GGA-PBEsol run on GeSi3 [Imm2] finished: unit-cell volume = 331.8 Å³, number of formula units Z = 4
r²SCAN run on CaZn(AsO4)(OH) [P212121] finished: unit-cell volume = 400.7 Å³, number of formula units Z = 4, volume per atom = 11.13 Å³
PET-MAD-S 1.6 (machine-learned potential) run on Ge5Si3C2 [Cm] finished: unit-cell volume (20 atoms) = 338.9 Å³, volume per atom = 16.95 Å³
PBE+D3 run on β-InSe finished: unit-cell volume = 240.9 Å³, number of atoms in the cell = 8
r²SCAN run on BiZrTi [P4/nmm] finished: unit-cell volume = 135.5 Å³, number of formula units Z = 2
GGA-PBEsol run on IrPtGeSi [Pmc21] finished: unit-cell volume (8 atoms) = 120.8 Å³
PET-MAD-S 1.6 (machine-learned potential) run on TaZn2 [Fd-3m] finished: unit-cell volume (Z = 8) = 348.4 Å³
GGA-PBEsol run on Sn2CuPdNi4 [R-3m] finished: unit-cell volume (hexagonal axes) = 316.8 Å³, number of formula units Z = 3
LDA run on HgSnSeTe [P3m1] finished: unit-cell volume = 246.3 Å³, number of formula units Z = 2
r²SCAN run on Cs2AsF5 [I4mm] finished: unit-cell volume (16 atoms) = 362.9 Å³
r²SCAN run on Ir5Rh4V4 [I4/m] finished: unit-cell volume = 357.0 Å³, number of formula units Z = 2
r²SCAN run on ThKF4 [Pm] finished: unit-cell volume (18 atoms) = 279.9 Å³